Compound, Space group, System, Theory, Result
triclinic Au2F19Sb3Xe2, P-1, -, DFT (r2SCAN), r2SCAN band gap without spin-orbit coupling 0.98 eV
Mn(SCN)2·4H2O, P21/c, -, r²SCAN+rVV10, effective mass of electrons 6.80 mₑ
monoclinic CsS6Sb, P2_1/c, -, r²SCAN+rVV10, E_above_hull 0.0 meV atom⁻¹; energy of cohesion 3.22 eV/atom; density 3.25 g/cm³; energy of formation including the spin-orbit interaction -0.460 eV/atom
hexagonal FeSc6Sn2, P-62m, -, DFT (r2SCAN), cell volume per atom 22.5 Å³/atom
monoclinic AsBNi3, C2/m, -, DFT (r2SCAN), cell volume per atom 10.8 Å³/atom
monoclinic Se4SnTe, C2/m, electron carriers, HSE06 + spin-orbit coupling, peak τ-scaled power factor σS²/τ at 300 K under the constraint abs(S) ≥ 100 μV K⁻¹ 8.9 ×10¹⁰ W/(m K² s)
orthorhombic HfO5Y2, Pnma, -, DFT (r2SCAN), bulk modulus divided by modulus of rigidity 2.13; compressional wave velocity 6.27 km s⁻¹; transverse speed of sound 3.37 km s⁻¹; average elastic wave velocity v_m 3.77 km s⁻¹; Θ_D 469 K; κ_min 1.3 W/(m·K)
monoclinic LaO6Si2Tl, C2/c, -, DFT (r2SCAN), cell volume per atom 14.7 Å³/atom